Au2ScYGe2 (P3m1, no. 156) (-0.8% (0001) biaxial strain) was studied in DFT-HSE06, where its cell volume per atom equals 19.5 Å³/atom.